DFT results

Ti2Fe2Rh2InGa (P-4m2) | DFT (r2SCAN) | heat of formation: -0.5 eV/atom
CoNi2Ag3Pt6 (Pm) | SevenNet-0 (machine-learned potential) | heat of formation: 0.0 eV/atom
Sr2Ag5In5 (Pmmm) | DFT (r2SCAN) | heat of formation: -0.3 eV/atom
ZrCo2Pt (P4/mmm) | DFT (r2SCAN) | heat of formation: -0.5 eV/atom
PCl5 (P4/nmm) | DFT (LDA) (remark: doubtful: it includes the strain energy of another functional's geometry) | heat of formation: -0.8 eV/atom; vs experiment: PCl5 (P4/n): formation enthalpy -106 kcal/mol (relative to white phosphorus)
RuSi4P4 (P1) | r2SCAN+rVV10 | heat of formation: -0.4 eV/atom
Mg2HgI4 (R-3m) | DFT (r2SCAN) (remark: doubtful: it includes the strain energy of another functional's geometry) | heat of formation: -1.1 eV/atom
Sr5LaMg2Ag4 (I4/mmm) | hybrid DFT (HSE06) | heat of formation: -0.2 eV/atom
RbCeTeSe (R3m) | r2SCAN+rVV10 | heat of formation: -1.8 eV/atom
Ti2Te2O5F5 (P2_1/m) | r2SCAN+U+rVV10 | heat of formation: -2.5 eV/atom
LiSn (P2/m) | OFR2 (remark: doubtful: it includes the strain energy of another functional's geometry) | heat of formation: -0.3 eV/atom; vs experiment: LiSn (ζ): formation enthalpy -0.364 eV/atom
InPbSb2 (R-3m) | hybrid DFT (HSE06) | heat of formation: 0.0 eV/atom
Y2CuSn3 (Fmmm) | DFT (r2SCAN) | heat of formation: -0.5 eV/atom
RbCdP (P4/nmm) | DFT-PBEsol | heat of formation: -0.3 eV/atom
Ta4IrZn3 (Pmmm) | SevenNet-0 (machine-learned potential) | heat of formation: -0.2 eV/atom
TaW3GeSi7 (P4mm) | DFT (r2SCAN) | heat of formation: -0.3 eV/atom